r2SCAN, quasi-harmonic to first order run on Sr2RuH6 (Fm-3m) finished: mean linear thermal expansion at 300 K by r2SCAN = 16.9 10⁻⁶/K, mean Grüneisen parameter at 300 K by r2SCAN = 1.46, thermal pressure coefficient at 300 K by r2SCAN = 2.45 MPa/K
r2SCAN, quasi-harmonic to first order run on AuGaO2 (R-3m) finished: mean linear thermal expansion at 300 K by r2SCAN = 8.0 10⁻⁶/K, mean linear thermal expansion from 300 to 1000 K by r2SCAN = 9.3 10⁻⁶/K, mean Grüneisen parameter at 300 K by r2SCAN = 1.49, thermal pressure coefficient at 300 K by r2SCAN = 4.05 MPa/K
r2SCAN, quasi-harmonic to first order run on MnP-type rhodium germanide finished: mean linear thermal expansion at 300 K by r2SCAN = 11.1 10⁻⁶/K, mean linear thermal expansion from 300 to 1000 K by r2SCAN = 11.7 10⁻⁶/K, mean Grüneisen parameter at 300 K by r2SCAN = 1.99, thermal pressure coefficient at 300 K by r2SCAN = 5.19 MPa/K